Within r2SCAN+U+rVV10 shifted to the HSE06 gap, Na2MoBr6 in R-3 is found to have a calculated offset of the absorption onset above the band gap of 0.33 eV, an absorption threshold for vertical transitions at α = 10 μm⁻¹ of 1.84 eV, a direct optical absorption coefficient α at λ = 589 nm of 13 per μm and an ideal solar cell efficiency for a 0.5 μm thick absorber with direct absorption only of 23.3 %. Within r2SCAN, Rh2Zn in C2/m is found to have an interband part of Im ε(ω) at a photon energy of 0.5 eV of 110, an interband part of Im ε(ω) at a photon energy of 0.75 eV of 65, an interband part of Im ε(ω) at a photon energy of 1 eV of 56, an interband part of Im ε(ω) at a photon energy of 1.25 eV of 50, an interband part of Im ε(ω) at a photon energy of 1.5 eV of 45 and an interband part of Im ε(ω) at a photon energy of 2 eV of 32. Within r2SCAN+rVV10, the (131) surface of Pd2Ag4Sn in Cmmm is found to have an electron work function of 4.47 eV. epsilon1-Cu3Ge in Pmmn (start: r²SCAN) was studied in G0W0@r2SCAN, where its excited-electron lifetime at 2 eV from one-shot GW equals 18.5 fs, its electron IMFP at 2 eV (G0W0) equals 15.1 nm, its quasihole lifetime at 2 eV from one-shot GW equals 19.9 fs, its inelastic mean free path (IMFP) of 2 eV holes from G₀W₀ equals 6.0 nm and its electron IMFP at 5 eV (G0W0) equals 3.5 nm.